When Cr on the Ti site in ramsdellite titanium dioxide (1/8 substitution) is calculated with PBEsol, the substitution energy is 4.00 eV.
When Na on the Ga site in zinc blende gallium arsenide in F-43m, no. 216 (1/16 substitution) is calculated with r2SCAN, the substitution energy is 2.41 eV.
When Pd substituting for Au in Hf3Ir2Au3 in P-62m (1 in 9) is calculated with PET-OMAD-S (machine-learned potential), the substitution energy is -0.23 eV.
We ran r2SCAN on Cd on the Ag site (site 2 of 2) in MgAg2SnTe4 in I-4, no. 82 (1/8 substitution) (remark: doubtful) and found that its substitution energy is -0.37 eV.
We ran r2SCAN on Zr on the In site in rock salt indium phosphide (1/16 substitution) and found that its substitution energy is -2.36 eV.
We ran SevenNet-l3i5 (machine-learned potential) on Ni on the Fe site in Y2FeZnC in P4/mmm, no. 123 (1/6 substitution) and found that its substitution energy is -0.43 eV.
We ran optPBE-vdW on Se on the Br site in RbZn2BO3Br2 in R32, no. 155 (1/8 substitution) (remark: doubtful: it includes the strain energy of another functional's geometry) and found that its substitution energy is 2.78 eV.
We ran r2SCAN+SOC on Cs on the K site (site 1 of 2) in KSe (dipotassium diselenide) in P-62m, no. 189 (1/18 substitution) (remark: doubtful: it includes the strain energy of another functional's geometry) and found that its substitution energy is 0.17 eV.
We ran MACE-MPA-0+D3(BJ) (machine-learned potential) on Mg on the Al site (site 1 of 2) in Ga3Al2N4P in Cm, no. 8 (1/6 substitution) and found that its substitution energy is 0.79 eV.
When Te on the Sn site in Ca2SnO4 (calcium orthostannate) in Pbam, no. 55 (1/8 substitution) is calculated with HSE06, the substitution energy is 3.30 eV.
We ran PBEsol on Se on the B site in W2B (ditungsten boride) in I4/mcm, no. 140 (1/8 substitution) and found that its substitution energy is 3.88 eV.
When Al substituting for Ga in SrGaSi in P-6m2 (1 in 8) is calculated with r2SCAN+SOC (remark: doubtful: it includes the strain energy of another functional's geometry), the substitution energy is 0.28 eV.